Simulation summary

formula  symmetry  case  functional  remark  result
ordered MgTe₀.₇₅S₀.₂₅  Pmm2, orthorhombic  mobile electrons  r2SCAN+SOC  -  Seebeck coefficient at 300 K (doping 1e+18 per cm³) -332 μV/K; Seebeck coefficient at 300 K (doping 1e+19 per cm³) -151 μV/K; Seebeck coefficient at 300 K (doping 1e+20 per cm³) -43 μV/K
GaAs (gallium arsenide)  -  mobile electrons  r2SCAN+SOC  -  Seebeck coefficient at 300 K (doping 1e+18 per cm³) -138 μV/K; Seebeck coefficient at 300 K (doping 1e+19 per cm³) -44 μV/K; Seebeck coefficient at 300 K (doping 1e+20 per cm³) -76 μV/K
HgBeS2  Pna21  electrons  r2SCAN+SOC  -  Seebeck coefficient at 300 K (doping 1e+18 per cm³) -322 μV/K; Seebeck coefficient at 300 K (doping 1e+19 per cm³) -143 μV/K; Seebeck coefficient at 300 K (doping 1e+20 per cm³) -41 μV/K
Ga2SiSe  I-42d  holes  r2SCAN+SOC  -  Seebeck coefficient at 300 K (doping 1e+18 per cm³) 518 μV/K; Seebeck coefficient at 300 K (doping 1e+19 per cm³) 328 μV/K; Seebeck coefficient at 300 K (doping 1e+20 per cm³) 167 μV/K; Seebeck coefficient at 300 K (doping 1e+21 per cm³) 60 μV/K
SrInAs  Pnma, orthorhombic  free holes  HSE06+SOC  -  Seebeck coefficient at 300 K (doping 1e+18 per cm³) -6 μV/K; Seebeck coefficient at 300 K (doping 1e+19 per cm³) -6 μV/K; Seebeck coefficient at 300 K (doping 1e+20 per cm³) 2 μV/K; Seebeck coefficient at 300 K (doping 1e+21 per cm³) 11 μV/K
ordered In₀.₅Al₀.₅Sb  P-4m2, tetragonal  free holes  r2SCAN+SOC  The undoped crystal's own electrons and holes change the coefficient by 10 μV/K or more up to 10¹⁸ per cm³ at 900 K, and the second set's often at heavier doping and lower temperature too. Those values hang on the gap, and on giving electrons and holes the same relaxation time. r2SCAN usually makes a gap too narrow. HSE06 gives these bands a gap of 1.02 eV  Seebeck coefficient at 300 K (doping 1e+18 per cm³) 334 μV/K; Seebeck coefficient at 300 K (doping 1e+19 per cm³) 186 μV/K; Seebeck coefficient at 300 K (doping 1e+20 per cm³) 87 μV/K; Seebeck coefficient at 300 K (doping 1e+21 per cm³) 27 μV/K
CsLiN₂H₄S₂O₆  P-1, triclinic  mobile electrons  r2SCAN+SOC  -  Seebeck coefficient at 300 K (doping 1e+18 per cm³) -412 μV/K; Seebeck coefficient at 300 K (doping 1e+19 per cm³) -220 μV/K; Seebeck coefficient at 300 K (doping 1e+20 per cm³) -72 μV/K
hexagonal praseodymium hydroxide  -  mobile electrons  r2SCAN+SOC  -  Seebeck coefficient at 300 K (doping 1e+18 per cm³) -425 μV/K; Seebeck coefficient at 300 K (doping 1e+19 per cm³) -233 μV/K; Seebeck coefficient at 300 K (doping 1e+20 per cm³) -80 μV/K; Seebeck coefficient at 300 K (doping 1e+21 per cm³) -19 μV/K
Ca₆Ge₂NF  Fm-3m, cubic  mobile electrons  HSE06+SOC  -  Seebeck coefficient at 300 K (doping 1e+18 per cm³) -361 μV/K; Seebeck coefficient at 300 K (doping 1e+19 per cm³) -178 μV/K; Seebeck coefficient at 300 K (doping 1e+20 per cm³) -58 μV/K
BaY6Si3B6O24F2  P3m1  holes  HSE06+SOC  The holes are so heavy that they may hop rather than move in bands, which the calculation assumes  Seebeck coefficient at 300 K (doping 1e+18 per cm³) 811 μV/K; Seebeck coefficient at 300 K (doping 1e+19 per cm³) 612 μV/K; Seebeck coefficient at 300 K (doping 1e+20 per cm³) 414 μV/K; Seebeck coefficient at 300 K (doping 1e+21 per cm³) 212 μV/K
barite-type barium tetrafluoroberyllate  -  free holes  HSE06+SOC  The holes are so heavy that they may hop rather than move in bands, which the calculation assumes  Seebeck coefficient at 300 K (doping 1e+18 per cm³) 841 μV/K; Seebeck coefficient at 300 K (doping 1e+19 per cm³) 643 μV/K; Seebeck coefficient at 300 K (doping 1e+20 per cm³) 445 μV/K; Seebeck coefficient at 300 K (doping 1e+21 per cm³) 250 μV/K
ordered Sr₀.₅Ca₀.₅O₂  C2/m, monoclinic  mobile electrons  HSE06+SOC  -  Seebeck coefficient at 300 K (doping 1e+18 per cm³) -607 μV/K; Seebeck coefficient at 300 K (doping 1e+19 per cm³) -409 μV/K; Seebeck coefficient at 300 K (doping 1e+20 per cm³) -220 μV/K; Seebeck coefficient at 300 K (doping 1e+21 per cm³) -66 μV/K